DFT results

| formula | space group | method | number of electrons in occupied 5d states per La atom | La 5d-band center vs. EF (occupied states) [eV] | number of electrons in occupied 4f states per La atom | La 4f-band center vs. EF (occupied states) [eV] | number of electrons in occupied 5s states per Sn atom | Sn 5s-band center vs. EF (occupied states) [eV] |
|---|---|---|---|---|---|---|---|---|
| LaMgSn | #194 | DFT-r2SCAN | 2.5 | -1.87 | 0.1 | -1.47 | 1.5 | -7.69 |